Simulation summary

Task: estimate the HSE06 + spin-orbit coupling result for electron transport in ordered Mg$_{0.8}$Hg$_{0.2}$S in R3m.
Answer: thermopower at 600 K for a doping level of 1e+18 cm⁻³ -428 μV/K, thermopower at 600 K for a doping level of 1e+19 cm⁻³ -236 μV/K and thermopower at 600 K for a doping level of 1e+20 cm⁻³ -76 μV/K

Q: What does HSE06 + spin-orbit coupling give for electrons in BaTaSbO6 in P-31c?
A: The thermopower at 600 K for a doping level of 1e+18 cm⁻³ is -623 μV/K, the thermopower at 600 K for a doping level of 1e+19 cm⁻³ is -425 μV/K, the thermopower at 600 K for a doping level of 1e+20 cm⁻³ is -228 μV/K and the thermopower at 600 K for a doping level of 1e+21 cm⁻³ is -54 μV/K.

Q: What does r2SCAN + spin-orbit coupling give for holes in NaAuF$_{4}$ (sodium gold fluoride) in I4/mcm?
A: The thermopower at 600 K for a doping level of 1e+18 cm⁻³ is 845 μV/K, the thermopower at 600 K for a doping level of 1e+19 cm⁻³ is 646 μV/K, the thermopower at 600 K for a doping level of 1e+20 cm⁻³ is 448 μV/K and the thermopower at 600 K for a doping level of 1e+21 cm⁻³ is 252 μV/K.

Q: What does r2SCAN + spin-orbit coupling give for electron transport in MgSb$_{4}$Te$_{7}$ in P-3m1 (remark: The undoped crystal's own electrons and holes change the coefficient by 10 μV/K or more up to 10¹⁸ per cm³ at 300 K, up to 10¹⁹ at 600 K and up to 10¹⁹ at 900 K, and the second set's often at heavier doping and lower temperature too. Those values hang on the gap, and on giving electrons and holes the same relaxation time. r2SCAN can close a real gap. HSE06 gives these bands a gap of 0.12 eV)?
A: The thermopower at 600 K for a doping level of 1e+19 cm⁻³ is -100 μV/K and the thermopower at 600 K for a doping level of 1e+20 cm⁻³ is -67 μV/K.

Q: What does HSE06 + spin-orbit coupling give for electron transport in Mg$_{6}$TiO$_{8}$ (magnesium titanium oxide) in Fm-3m?
A: The thermopower at 600 K for a doping level of 1e+18 cm⁻³ is -844 μV/K, the thermopower at 600 K for a doping level of 1e+19 cm⁻³ is -646 μV/K, the thermopower at 600 K for a doping level of 1e+20 cm⁻³ is -447 μV/K and the thermopower at 600 K for a doping level of 1e+21 cm⁻³ is -248 μV/K.

Q: What does HSE06 + spin-orbit coupling give for electron transport in In$_{3}$SiF$_{7}$ in Cm?
A: The thermopower at 600 K for a doping level of 1e+18 cm⁻³ is -608 μV/K, the thermopower at 600 K for a doping level of 1e+19 cm⁻³ is -410 μV/K, the thermopower at 600 K for a doping level of 1e+20 cm⁻³ is -217 μV/K and the thermopower at 600 K for a doping level of 1e+21 cm⁻³ is -69 μV/K.

Q: What does r2SCAN + spin-orbit coupling give for electron transport in LaAuO$_{3}$ (lanthanum gold oxide) in Pbcm?
A: The thermopower at 600 K for a doping level of 1e+18 cm⁻³ is -760 μV/K, the thermopower at 600 K for a doping level of 1e+19 cm⁻³ is -562 μV/K, the thermopower at 600 K for a doping level of 1e+20 cm⁻³ is -364 μV/K and the thermopower at 600 K for a doping level of 1e+21 cm⁻³ is -176 μV/K.

Q: What does r2SCAN + spin-orbit coupling give for electron transport in NbOI$_{3}$ in C2 (remark: The undoped crystal's own electrons and holes change the coefficient by 10 μV/K or more up to 10¹⁸ per cm³ at 600 K and up to 10¹⁹ at 900 K, and the second set's often at heavier doping and lower temperature too. Those values, of which some even have their sign reversed, hang on the gap, and on giving electrons and holes the same relaxation time. r2SCAN usually makes a gap too narrow. HSE06 gives these bands a gap of 1.42 eV)?
A: The thermopower at 600 K for a doping level of 1e+18 cm⁻³ is -701 μV/K, the thermopower at 600 K for a doping level of 1e+19 cm⁻³ is -546 μV/K, the thermopower at 600 K for a doping level of 1e+20 cm⁻³ is -347 μV/K and the thermopower at 600 K for a doping level of 1e+21 cm⁻³ is -143 μV/K.

Task: estimate the r2SCAN + spin-orbit coupling result for holes in α-hexacelsian (BaAl$_{2}$Si$_{2}$O$_{8}$) (remark: The holes are so heavy that they may hop rather than move in bands, which the calculation assumes).
Answer: thermopower at 600 K for a doping level of 1e+18 cm⁻³ 869 μV/K, thermopower at 600 K for a doping level of 1e+19 cm⁻³ 671 μV/K, thermopower at 600 K for a doping level of 1e+20 cm⁻³ 473 μV/K and thermopower at 600 K for a doping level of 1e+21 cm⁻³ 275 μV/K

Task: estimate the r2SCAN + spin-orbit coupling result for holes in YSc$_{5}$N$_{6}$ (yttrium scandium nitride) in C2/m (remark: The undoped crystal's own electrons and holes change the coefficient by 10 μV/K or more up to 10¹⁹ per cm³ at 600 K and up to 10²⁰ at 900 K, and the second set's often at heavier doping and lower temperature too. Those values, of which some even have their sign reversed, hang on the gap, and on giving electrons and holes the same relaxation time. r2SCAN usually makes a gap too narrow. HSE06 gives these bands a gap of 0.94 eV).
Answer: thermopower at 600 K for a doping level of 1e+18 cm⁻³ 8 μV/K, thermopower at 600 K for a doping level of 1e+19 cm⁻³ 356 μV/K, thermopower at 600 K for a doping level of 1e+20 cm⁻³ 207 μV/K and thermopower at 600 K for a doping level of 1e+21 cm⁻³ 70 μV/K

Q: What does r2SCAN + spin-orbit coupling give for holes in C8H8CaO8 in P-1 (remark: The holes are so heavy that they may hop rather than move in bands, which the calculation assumes)?
A: The thermopower at 600 K for a doping level of 1e+18 cm⁻³ is 741 μV/K, the thermopower at 600 K for a doping level of 1e+19 cm⁻³ is 543 μV/K, the thermopower at 600 K for a doping level of 1e+20 cm⁻³ is 343 μV/K and the thermopower at 600 K for a doping level of 1e+21 cm⁻³ is 134 μV/K.

Task: estimate the r2SCAN + spin-orbit coupling result for holes in Li$_{2}$Sn(OH)$_{6}$·2H$_{2}$O in P2$_{1}$/c (remark: The holes are so heavy that they may hop rather than move in bands, which the calculation assumes).
Answer: thermopower at 600 K for a doping level of 1e+18 cm⁻³ 852 μV/K, thermopower at 600 K for a doping level of 1e+19 cm⁻³ 654 μV/K, thermopower at 600 K for a doping level of 1e+20 cm⁻³ 455 μV/K and thermopower at 600 K for a doping level of 1e+21 cm⁻³ 258 μV/K

Q: What does HSE06 + spin-orbit coupling give for electrons in NaCuSe in P4/nmm?
A: The thermopower at 600 K for a doping level of 1e+18 cm⁻³ is -342 μV/K, the thermopower at 600 K for a doping level of 1e+19 cm⁻³ is -160 μV/K and the thermopower at 600 K for a doping level of 1e+20 cm⁻³ is -50 μV/K.

Q: What does r2SCAN + spin-orbit coupling give for electron transport in intermetallic TiRuRhAl in F-43m (remark: The undoped crystal's own electrons and holes change the coefficient by 10 μV/K or more up to 10¹⁹ per cm³ at 300 K, up to 10²⁰ at 600 K and up to 10²¹ at 900 K, and the second set's often at heavier doping and lower temperature too. Those values hang on the gap, and on giving electrons and holes the same relaxation time. HSE06 gives these bands a gap of 0.45 eV)?
A: The thermopower at 600 K for a doping level of 1e+18 cm⁻³ is -23 μV/K, the thermopower at 600 K for a doping level of 1e+19 cm⁻³ is -42 μV/K, the thermopower at 600 K for a doping level of 1e+20 cm⁻³ is -165 μV/K and the thermopower at 600 K for a doping level of 1e+21 cm⁻³ is -105 μV/K.

Q: What does HSE06 + spin-orbit coupling give for holes in Y$_{2}$Si$_{2}$O$_{7}$ in P2$_{1}$/m?
A: The thermopower at 600 K for a doping level of 1e+18 cm⁻³ is 752 μV/K, the thermopower at 600 K for a doping level of 1e+19 cm⁻³ is 554 μV/K, the thermopower at 600 K for a doping level of 1e+20 cm⁻³ is 357 μV/K and the thermopower at 600 K for a doping level of 1e+21 cm⁻³ is 174 μV/K.

Q: What does r2SCAN + spin-orbit coupling give for electron transport in ZnS (zinc sulfide) in P3m1?
A: The thermopower at 600 K for a doping level of 1e+18 cm⁻³ is -376 μV/K, the thermopower at 600 K for a doping level of 1e+19 cm⁻³ is -190 μV/K and the thermopower at 600 K for a doping level of 1e+20 cm⁻³ is -58 μV/K.